Calculated properties

At the r2SCAN level, Ca5C2Se (space group Cm) shows an elastic tensor component C44 of 8.4 GPa, an elastic tensor component C55 of 14.7 GPa, an elastic tensor component C66 of 10.0 GPa, an elastic tensor component C15 of -0.7 GPa, an elastic tensor component C25 of -0.6 GPa and an elastic tensor component C35 of 0.2 GPa.
According to r2SCAN, Hf2Ni9Ge (space group P4/mmm) has an elastic tensor component C11 of 301 GPa, an elastic tensor component C12 of 150 GPa, an elastic tensor component C13 of 159 GPa, an elastic tensor component C33 of 292 GPa, an elastic tensor component C44 of 124 GPa and an elastic tensor component C66 of 114 GPa.
At the r2SCAN+rVV10 level, the Tb-Bi compound TbBi (space group Fm-3m) shows an elastic tensor component C11 of 153 GPa, an elastic tensor component C12 of 16.0 GPa and an elastic tensor component C44 of 25.2 GPa.
At the r2SCAN level, the Ba-Pt-Zn compound Ba4PtZn3 (space group Pmm2) shows an elastic tensor component C44 of 11.7 GPa, an elastic tensor component C55 of 9.5 GPa and an elastic tensor component C66 of 3.1 GPa.